| Crystal | Symmetry | Method | Remark | Result | measured |
|---|---|---|---|---|---|
| orthorhombic SrRhO₃ | Cmcm | DFT-r2SCAN | - | mean-field transition temperature T_MF 294 K; θ_CW 294 K; magnon bandwidth W 314 meV | - |
| monoclinic Ti₃Te₄ | C2/m | DFT-r2SCAN | - | mean-field transition temperature T_MF 265 K; θ_CW 167 K | - |
| tetragonal Y₄SnSb₂ | I-42d | DFT-r2SCAN | - | mean-field transition temperature T_MF 455 K; θ_CW 455 K; magnon bandwidth W 712 meV | - |
| C22H20Mn2N4O12P2 | P-1 | r2SCAN+rVV10 | - | mean-field transition temperature T_MF 14 K; θ_CW -14 K; magnon bandwidth W 0.84 meV; largest spin-wave velocity 0.57 km s⁻¹ | - |
| orthorhombic Li₂CoGaF₈ | Cmmm | r2SCAN+U | - | mean-field transition temperature T_MF 10 K; θ_CW -9.4 K; magnon bandwidth W 1.3 meV; largest spin-wave velocity 1.1 km s⁻¹ | - |
| hexagonal Ti₆FeS₂ | P-62m | DFT-r2SCAN | - | mean-field transition temperature T_MF 245 K; θ_CW 245 K; magnon bandwidth W 187 meV | - |
| monoclinic Rb₃Mn₂Cl₈ | C2/m | DFT-r2SCAN | - | mean-field transition temperature T_MF 157 K; θ_CW 155 K; magnon bandwidth W 33 meV | - |
| monoclinic CsIr(PO₄)₂ | C2/m | DFT-r2SCAN | - | mean-field transition temperature T_MF 260 K; θ_CW -334 K | - |
| tetragonal Ni₂IrCu | P4/mmm | DFT-r2SCAN | - | mean-field transition temperature T_MF 461 K; θ_CW 433 K; magnon bandwidth W 679 meV | - |
| monoclinic AuCr(SO₄)₂ | C2/m | r2SCAN+U | - | mean-field transition temperature T_MF 19 K; θ_CW -14 K | - |
| monoclinic La₅Ir₂O₁₂ | C2/m | DFT-r2SCAN | - | mean-field transition temperature T_MF 269 K; magnon bandwidth W 152 meV | - |
| cubic Ba₂SnRuO₆ | Fm-3m | DFT-r2SCAN | - | mean-field transition temperature T_MF 36 K; magnon bandwidth W 29 meV; largest spin-wave velocity 15 km s⁻¹ | - |
| hexagonal La₃AlVSe₇ | P6₃ | DFT-r2SCAN | - | mean-field transition temperature T_MF 311 K; magnon bandwidth W 61 meV | - |
| monoclinic Cs₄Bi₂CuCl₁₂ | C2/m | r2SCAN+U+rVV10 | - | mean-field transition temperature T_MF 66 K; θ_CW -65 K; magnon bandwidth W 35 meV; largest spin-wave velocity 38 km s⁻¹ | - |
| monoclinic CuUO₄ | P2₁/c | r2SCAN+U | - | mean-field transition temperature T_MF 25 K; θ_CW -7.7 K; magnon bandwidth W 24 meV; largest spin-wave velocity 8.6 km s⁻¹ | - |
| monoclinic CaFeF₅ | P2₁/c | r2SCAN+U | - | mean-field transition temperature T_MF 143 K; θ_CW -146 K; magnon bandwidth W 15 meV; largest spin-wave velocity 8.4 km s⁻¹; smallest spin wave velocity 0.42 km s⁻¹ | Curie-Weiss temperature = -202 K (powder, magnetic susceptibility) |
| monoclinic Na₂Cu(CO₃)(SO₄) | P2₁/m | r2SCAN+U | - | mean-field transition temperature T_MF 4.4 K; θ_CW 4.4 K; magnon bandwidth W 4.6 meV | - |
| tetragonal RaMn₂As₂ | I4/mmm | DFT-r2SCAN | - | mean-field transition temperature T_MF 1130 K; θ_CW -2390 K; largest spin-wave velocity 36 km s⁻¹ | - |
| triclinic MgNiW₂O₈ | P1 | r2SCAN+U | Some of its fitted couplings may be false, so none of these values can be relied on | mean-field transition temperature T_MF 13 K; θ_CW -12 K; magnon bandwidth W 3.8 meV; largest spin-wave velocity 2.8 km s⁻¹ | - |
| tetragonal Cs₂NiF₅ | P4/mmm | r2SCAN+U | - | mean-field transition temperature T_MF 253 K; θ_CW -260 K; magnon bandwidth W 129 meV; largest spin-wave velocity 80 km s⁻¹; smallest spin wave velocity 1.7 km s⁻¹ | - |
| C9H4MnN2O4 | P21/c | r2SCAN+rVV10 | - | mean-field transition temperature T_MF 44 K; θ_CW -44 K; magnon bandwidth W 4.5 meV; largest spin-wave velocity 2.0 km s⁻¹ | - |
| triclinic C₂₆H₂₄MnN₆O₂S₂ | P-1 | r2SCAN+rVV10 | - | mean-field transition temperature T_MF 55 K; θ_CW -56 K; magnon bandwidth W 5.7 meV; largest spin-wave velocity 4.9 km s⁻¹ | - |